{"compound": "KTaS4", "space_group": "C2/c, #15", "method": "r²SCAN+rVV10", "mean Bader basin volume (K) [Å³]": 21.1, "mean Bader basin volume (Ta) [Å³]": 12.5, "mean Bader basin volume (S) [Å³]": 30.1}
{"compound": "VO(PO4)", "space_group": "P4/n", "method": "hybrid DFT (HSE06)", "calculated band gap [eV]": 3.1}
{"compound": "Tl3Mn2ZrSe6", "space_group": "C2/m, #12", "method": "r²SCAN+rVV10", "field gradient Vzz (Mn) [×10²¹ V/m²]": -0.14, "field gradient's asymmetry (Mn)": 0.91, "quadrupole coupling size (Mn) [MHz]": 1.14, "highest NQR line (Mn) [MHz]": 0.306, "field gradient Vzz (Zr) [×10²¹ V/m²]": 0.90, "field gradient's asymmetry (Zr)": 0.49}
{"compound": "FePt2Hg", "space_group": "P4/mmm, #123", "method": "hybrid DFT (HSE06)", "lowest optical phonon at the zone centre (negative if imaginary) [cm⁻¹]": 58.74}
{"compound": "LiSr3As2H", "space_group": "Pnma, #62", "system": "300 K", "method": "DFT (r2SCAN)", "lattice thermal conductivity (a) [W/(m K)]": 2.4, "lattice thermal conductivity (b) [W/(m K)]": 2.9, "lattice thermal conductivity (c) [W/(m K)]": 1.6}
{"compound": "Nb2Se", "space_group": "C2/m, #12", "system": "neutral Nb monovacancy, 4i, frac. coords. 0.22 0 0.12, μ_Nb at the Nb-rich limit", "method": "DFT (r2SCAN)", "formation energy [eV]": 0.8}
{"compound": "MnNi7", "space_group": "Fm-3m, #225", "system": "at 16 gigapascals", "method": "HSEsol", "magnetic moment [μB per atom]": 1.1}
{"compound": "BiSb7Te12", "space_group": "C2/m, #12", "system": "hole carriers", "method": "r²SCAN + spin-orbit coupling", "remark": "The undoped crystal's own electrons and holes change the coefficient by 10 μV/K or more up to 10¹⁸ per cm³ at 300 K, up to 10¹⁹ at 600 K and up to 10²⁰ at 900 K, and the second set's often at heavier doping and lower temperature too. Those values hang on the gap, and on giving electrons and holes the same relaxation time. r2SCAN usually makes a gap too narrow. In the DFT code and without spin-orbit coupling, HSE06 gives these bands a gap of 0.48 eV", "Seebeck coefficient at 300 K (doping 1e+18 per cm³) [μV/K]": 275, "Seebeck coefficient at 300 K (doping 1e+19 per cm³) [μV/K]": 288, "Seebeck coefficient at 300 K (doping 1e+20 per cm³) [μV/K]": 116, "Seebeck coefficient at 300 K (doping 1e+21 per cm³) [μV/K]": 23}
{"compound": "LaY6Se8", "space_group": "Fm-3m, #225", "method": "r²SCAN+rVV10", "colour CIELAB (L*)": 40, "colour CIELAB (a*)": 29, "colour CIELAB (b*)": -1, "colour CIELAB (C*)": 29}
{"compound": "TlO(OH)", "space_group": "Pmn21, #31", "method": "r²SCAN + spin-orbit coupling", "valence spin splitting [meV]": 23, "conduction spin splitting [meV]": 0.00, "conduction spin splitting coefficient α [eV Å]": 0.16}
{"compound": "C10H13NO3", "space_group": "P-1", "method": "hybrid DFT (HSE06)", "calculated band gap [eV]": 3.3}
{"compound": "CsYbP2O7", "space_group": "P21/c, #14", "method": "DFT (r2SCAN)", "magnetisation [T]": 0.065}
{"compound": "TlAg2RhF6", "space_group": "R-3, #148", "method": "r²SCAN + spin-orbit coupling", "valence spin splitting [meV]": 0.00, "valence spin splitting coefficient α [eV Å]": 0.00, "conduction spin splitting [meV]": 0.00, "conduction spin splitting coefficient α [eV Å]": 0.00}
{"compound": "VRuMn2", "space_group": "P4/mmm", "method": "DFT-PBEsol", "remark": "not the ground state", "elastic constant C33 [GPa]": 187.5, "elastic constant C44 [GPa]": 81.55, "largest spin moment on one atom [μB]": 1.492}
{"compound": "NaLi5Br6", "space_group": "C2/m, #12", "method": "DFT (r2SCAN)", "energy above hull [meV/atom]": 14, "cohesive energy [eV/atom]": 3.15, "density [g/cm³]": 3.44}
{"compound": "Mg3ZnO4", "space_group": "P-43m", "system": "Li on Mg's site", "method": "r²SCAN with HSE06 band edges", "remark": "further charges may be stable", "unpaired electrons (charge 0)": 1, "unpaired electrons (charge -1)": 0.00}
{"compound": "MgLa2Y", "space_group": "P4mm, #99", "method": "OFR2", "formation energy [eV per atom]": 0.0}
{"compound": "bct In(110) on monoclinic HfS3(001)", "method": "r²SCAN+rVV10 with HSE06 band edges", "remark": "this method failed a lab check: a barrier's change between two metals on one substrate", "electron barrier [eV]": 0.431, "hole barrier [eV]": 1.51}
{"compound": "C7H4BClF3KO", "space_group": "P21/c", "method": "r²SCAN+rVV10", "electrons per atom (filled shells, K 3p)": 6.0, "band centre from the valence band top (filled shells, K 3p) [eV]": -12.20, "electrons per atom (filled shells, H 1s)": 0.7, "band centre from the valence band top (filled shells, H 1s) [eV]": -5.77, "electrons per atom (filled shells, B 2p)": 1.1, "band centre from the valence band top (filled shells, B 2p) [eV]": -6.98}
{"compound": "La3Np2O10", "space_group": "P-1, #2", "method": "r²SCAN+U", "mean Bader charge (La) [e]": 2.17, "mean Bader charge (Np) [e]": 2.79, "mean Bader charge (O) [e]": -1.21}
{"compound": "BaSrAuI", "space_group": "R3m, #160", "method": "hybrid DFT (HSE06)", "calculated least direct gap [eV]": 0.23, "calculated band gap with spin-orbit coupling [eV]": 0.07, "calculated least direct gap with spin-orbit coupling [eV]": 0.10}
{"compound": "ThCr2Si2-type SrPd2Sb2", "method": "DFT (r2SCAN)", "interband ε2 (0.5 eV)": 22, "interband ε2 (0.75 eV)": 11, "interband ε2 (1 eV)": 8.3, "interband ε2 (1.25 eV)": 7.6, "interband ε2 (1.5 eV)": 10, "interband ε2 (2 eV)": 11}
{"compound": "cubic Cu3N", "system": "hole carriers", "method": "r²SCAN + spin-orbit coupling", "remark": "The undoped crystal's own electrons and holes change the coefficient by 10 μV/K or more up to 10¹⁸ per cm³ at 300 K, up to 10²⁰ at 600 K and up to 10²⁰ at 900 K, and the second set's often at heavier doping and lower temperature too. Those values, of which some even have their sign reversed, hang on the gap, and on giving electrons and holes the same relaxation time. r2SCAN usually makes a gap too narrow. HSE06 gives these bands a gap of 0.76 eV", "highest power factor over relaxation time (300 K) [×10¹⁰ W/(m K² s)]": 13, "highest power factor over relaxation time (600 K) [×10¹⁰ W/(m K² s)]": 34, "highest power factor over relaxation time (900 K) [×10¹⁰ W/(m K² s)]": 56}
{"compound": "Li2ZnSnTe4", "space_group": "I-42m, #121", "method": "DFT (r2SCAN)", "density [g/cm³]": 4.712, "mean distance to the nearest neighbour [Å]": 2.700, "lattice constant a [Å]": 6.187, "lattice constant c [Å]": 13.04, "mean distance from the Li site to its 4 nearest neighbours [Å]": 2.732}
{"compound": "YTiC", "space_group": "P4/nmm, #129", "system": "lattice parameters set to YTiO values", "method": "DFT (LDA)", "density of states within about 0.2 eV of the Fermi level [states/eV per atom]": 0.887}
{"compound": "orthorhombic ZnSnN2", "space_group": "Pna21, #33", "method": "DFT (r2SCAN)", "remark": "signs depend on the cell's orientation", "piezoelectric stress coefficient (e15) [C/m²]": -0.35, "piezoelectric stress coefficient (e24) [C/m²]": -0.32, "piezoelectric stress coefficient (e31) [C/m²]": -0.47, "piezoelectric stress coefficient (e32) [C/m²]": -0.50, "piezoelectric stress coefficient (e33) [C/m²]": 0.94}
{"compound": "MgGa2SnN4", "space_group": "Pmn21, #31", "method": "DFT (r2SCAN)", "electronic permittivity": 5.59, "lowest optical vibration at Γ [cm⁻¹]": 123, "highest vibration at Γ, with the longitudinal shift [cm⁻¹]": 731, "mean frequency of the polar vibrations [cm⁻¹]": 521}
{"compound": "anatase HfO2", "space_group": "I41/amd, #141", "method": "DFT (r2SCAN)", "strongest infrared line [cm-1]": 481, "strongest infrared line's intensity [km/mol]": 2008, "total infrared intensity [km/mol]": 3387, "highest polar longitudinal frequency [cm-1]": 772}
{"compound": "PdTe2", "space_group": "Cmce, #64", "method": "r²SCAN+rVV10", "permittivity at 633 nm (ε1)": -10, "permittivity at 633 nm (ε2)": 25}
{"compound": "takedaite (Ca3(BO3)2)", "system": "Ca interstitial, at the allowed chemical potentials that minimize its formation energy", "method": "r²SCAN with HSE06 band edges", "remark": "further charges may be stable", "formation energy with Fermi level at valence band top (charge +2) [eV]": -3.68, "formation energy with Fermi level at valence band top (charge +1) [eV]": 1.50, "formation energy with Fermi level at valence band top (charge 0) [eV]": 6.36}
{"compound": "InMoO3", "space_group": "P-1, #2", "method": "r²SCAN+U", "shear modulus [GPa]": 45, "Young's modulus [GPa]": 122}
{"compound": "LaV2O6(IO3)", "space_group": "Pbcm, #57", "system": "O interstitial", "method": "r²SCAN with HSE06 band edges", "remark": "further charges may be stable", "zero phonon line (hole capture at charge -2) [eV]": 2.39}